## delafossite CuFeO2 (R-3m)
r²SCAN results
unit-cell volume (hexagonal axes): 135.8 Å³
number of formula units Z: 3

## Bi6Se4S2Te3 (C2/m)
GFN1-xTB (tight binding) results
cell volume V (Z = 2): 794.0 Å³
volume per atom: 26.47 Å³

## PdVTi2 (#131)
GGA-PBEsol results
cell volume (Z = 2): 118.2 Å³

## ZnCdPt2 (#47)
PET-OMAD-S (machine-learned potential) results
unit cell volume: 61.55 Å³
number of atoms in the cell: 4

## Pd4SbAs (Cmc21)
r2SCAN+rVV10 results
volume of the unit cell: 392.9 Å³
number of formula units Z: 4

## ZnSr2SbAs (#36)
r2SCAN+rVV10 results
conventional cell volume (20 atoms): 593.0 Å³

## LaBiGa2O6 (I-42m)
SevenNet-l3i5 (machine-learned potential) results
conventional cell volume: 240.4 Å³
number of formula units Z: 2

## MgHg3S2Se2 (R-3m)
GGA-PBEsol results
volume of the conventional unit cell (hexagonal axes): 502.8 Å³
number of formula units Z: 3
volume per atom: 20.95 Å³

## Zn5Rh2 (#166)
r²SCAN results
volume of the unit cell (hexagonal axes): 287.5 Å³
number of atoms in the cell: 21
volume per atom: 13.69 Å³

## Pd3Zr (#194)
r²SCAN results
cell volume V: 128.2 Å³
number of formula units Z: 2
volume per atom: 16.02 Å³

## Sn2Si (P3m1)
GFN1-xTB (tight binding) results
conventional cell volume (Z = 2): 177.6 Å³
volume per atom: 29.60 Å³

## Gd2MgZn (P4/mmm)
GGA-PBE results
cell volume V (4 atoms): 103.1 Å³

## Ni3NbP3 (#11)
r2SCAN+rVV10 results
volume of the conventional unit cell: 181.6 Å³
number of atoms in the cell: 14

## PbInTe (#166)
DFT-LDA results
unit cell volume (hexagonal axes, Z = 6): 638.5 Å³
volume per atom: 35.47 Å³

## SnCrLi4O6 (#5)
r2SCAN+U results
volume of the conventional unit cell: 221.8 Å³
number of atoms in the cell: 24
volume per atom: 9.240 Å³

## ZnAs2 (#33)
GGA-PBEsol results
cell volume V: 277.2 Å³
number of atoms in the cell: 12